DFT results

DFT-r2SCAN gives a neutral Y-on-V antisite in Y2VIr3 [R-3m] (24-atom cell) a mean outward displacement of first-shell atoms from the defect site of 0.133 Å and a largest atomic shift in the host crystal of 0.146 Å.